Crystal  Space group  Functional  Electronic DOS at the Fermi energy [per eV per atom]
Sr₂Au  Pnma  r2SCAN  0.80
YRh₃P  I4mm  r2SCAN  0.42
FeRh₂IrO₈  Cmmm  r2SCAN+U  0.41
Zr4CN  Imma  r2SCAN  0.41
Zr₃RhAu₂Zn₃  P-62m  r2SCAN  0.55
NdAuSb2  P4/nmm  r2SCAN+rVV10  0.29
La₂AgAl₆Si₄  R-3m  r2SCAN  0.27
K₂ReS₄  P2₁/m  r2SCAN+rVV10  0.41
WCoNi  Imm2  r2SCAN  0.29
Ca₂Ag₃In₂  C2/m  r2SCAN  0.51
Pd3PtGe  C2/m  r2SCAN  0.46
LaCu₉Al₂  I4₁/amd  r2SCAN  0.50